First-principles data

FeB4O7 [P21/m], (10-1) surface, ending in O over B, from the bulk band edges by r²SCAN+U → E_vac − E_CBM 5.0 eV
Sr2CoNbO6(100) slab [Fm-3m], top layer CoNbO4, then Sr2O2, from the bulk band edges by HSE06 → E_vac − E_CBM 3.3 eV
Na2ThAs2(10-11) slab [P-3m1], 6.9 Å thick layer by r²SCAN+SOC → E_vac − E_CBM 2.6 eV
NiIrF6(0001) slab [P-31c], top layer 3 F, then Ir, from the bulk band edges by r²SCAN → E_vac − E_CBM 8.0 eV
K2NaNiF6 [I4/mmm], (100) surface, ending in 2 F over K2NaNiF2, from the bulk band edges by r²SCAN+U → E_vac − E_CBM 6.4 eV
15R-ZnS(10-14) slab, top layer Zn, then S, from the bulk band edges by r²SCAN → E_vac − E_CBM 3.4 eV [expt.: ZnS (phase not stated): surface electron affinity 3.9 eV (300 K)]
SrZrO3(001) slab [Cmcm], top layer Sr2O2, then O, from the bulk band edges by r²SCAN → E_vac − E_CBM 0.2 eV
LaY(AsO4)2(101) slab [I-4], top layer Y, then O, from the bulk band edges by r²SCAN → E_vac − E_CBM 1.8 eV
BaMg2F6 [P4/mmm], (100) surface, ending in BaF2 over Mg2F4, from the bulk band edges by HSE06 → E_vac − E_CBM -1.0 eV
TeOF2(10-1) slab [P2_1], top layer F, then F, 2 Te and O, from the bulk band edges by r²SCAN → E_vac − E_CBM 3.2 eV
In2AlAs2Sb(100) slab [I-4m2], 4.3 Å thick layer by SCAN+rVV10 → E_vac − E_CBM 3.6 eV
ordered GaSb0.25As0.75(110) slab [P-43m], top layer Ga2As2, then Ga2SbAs, from the bulk band edges by HSE06 → E_vac − E_CBM 4.2 eV